Computed values

ScRe2O6 [P2_1/c, No. 14]; r²SCAN; magnetic moment: 0.00 μB per formula unit
CdAl4As4S [R3m]; r²SCAN; magnetic moment: 0.00 μB per formula unit
ScTiSbO6 [P321, No. 150]; r²SCAN+rVV10; magnetic moment: 0.00 μB per formula unit
Eu4Bi2O [I4/mmm, No. 139]; r²SCAN+rVV10 (remark: the magnetic order is undecided); magnetic moment: 28.0 μB per formula unit
Zr2TaTe6 [C2/m]; r²SCAN; magnetic moment: 0.00 μB per formula unit
Cs3InSb2 [P-1, No. 2]; r²SCAN+rVV10; magnetic moment: 0.00 μB per formula unit
PtAu8In [Cmmm, No. 65]; r²SCAN; magnetic moment: 0.00 μB per formula unit
Pt10NiPd [P2/m, No. 10]; HSE (remark: another spin order may be lower); magnetic moment: 4.03 μB per formula unit